Calculated properties

We ran HSE06 on lead beryllium zinc telluride (PbBeZn2Te4) (space group P3m1) and found that its theoretical density is 5.791 g/cm3, its mean nearest-neighbor separation is 2.633 Å, its cell length a is 4.265 Å, its c-axis lattice parameter is 15.61 Å and its average first-shell bond length around the Te site is 2.611 Å.

When zirconium gallium nitride (Zr4GaN2) (space group P63/mmc) is calculated with r2SCAN, the theoretical density is 6.76 g/cm3, the E_hull (compound itself excluded from the hull) is 127 meV atom⁻¹, the E_coh is 6.30 eV per atom and the D(EF) is 0.40 per eV per atom.

When intermetallic TaTiW2 (space group P42/mmc) is calculated with r2SCAN, the theoretical density is 15.07 g/cm3, the mean nearest-neighbor separation is 2.772 Å, the cell length a is 6.401 Å and the c-axis lattice parameter is 6.416 Å.

We ran r2SCAN on CsCl-type CoSc and found that its theoretical density is 5.58 g/cm3, its E_hull (compound itself excluded from the hull) is -78 meV atom⁻¹, its E_coh is 4.67 eV per atom and its D(EF) is 0.29 per eV per atom.

We ran r2SCAN+U on manganese rhodium zirconium oxide (MnRhZrO5) (space group Cc) and found that its theoretical density is 6.00 g/cm3 and its E_hull (compound itself excluded from the hull) is 85 meV atom⁻¹.

We ran r2SCAN on In3Sc3N2O2F20 (space group P1) and found that its theoretical density is 3.44 g/cm3, its E_hull (compound itself excluded from the hull) is -3 meV atom⁻¹ and its E_coh is 4.66 eV per atom.

We ran r2SCAN on magnesium zinc oxide (Mg2ZnO3) (space group Cmc21) and found that its theoretical density is 3.80 g/cm3, its E_hull (compound itself excluded from the hull) is 72 meV atom⁻¹ and its E_coh is 4.69 eV per atom.

We ran r2SCAN+U+rVV10 on silver cobalt fluoride (AgCoF5) (space group C2/c) and found that its theoretical density is 4.70 g/cm3 and its E_hull (compound itself excluded from the hull) is 13 meV atom⁻¹.